Within MS-B86bl, BaNdV₂O₅ (No. 123) (remark: another spin order may be lower) is found to have a total magnetic moment of 6.37 μB per formula unit.